Task: estimate the PET-OMat-S (machine-learned potential) result for LaF3 (P63/m).
Answer: unit cell volume 134.8 Å³, number of formula units Z 2 and volume per atom 16.85 Å³